{"formula": "BeWO4", "sg": "F-43m", "xc": "PET-OMat-S (machine-learned potential)", "unit-cell volume [Å³]": 497.3, "number of formula units Z": 4, "volume per atom [Å³]": 20.72}
{"formula": "Ru2GaAl2", "sg": "I4mm", "xc": "r²SCAN", "unit-cell volume [Å³]": 135.6, "number of formula units Z": 2}
{"formula": "tungsten monocarbide", "sg": "P63/mmc", "xc": "MACE-MPA-0 (machine-learned potential)", "unit-cell volume (Z = 4) [Å³]": 82.55, "volume per atom [Å³]": 10.32}
{"formula": "Cu2PtIn", "sg": "I4/mmm", "xc": "LDA", "unit-cell volume (8 atoms) [Å³]": 111.9}
{"formula": "BaAlSiH", "sg": "P3m1", "xc": "PBEsol", "unit-cell volume [Å³]": 82.00, "number of atoms in the cell": 4}
{"formula": "NaIO2H2", "sg": "Cmcm", "xc": "PBEsol", "unit-cell volume [Å³]": 342.3, "number of formula units Z": 4}
{"formula": "OsGaIn", "sg": "I4mm", "xc": "PBEsol", "unit-cell volume (Z = 2) [Å³]": 96.80}
{"formula": "CdZn2HgSeTe3", "sg": "Cm", "xc": "PBEsol", "unit-cell volume [Å³]": 471.6, "number of atoms in the cell": 16}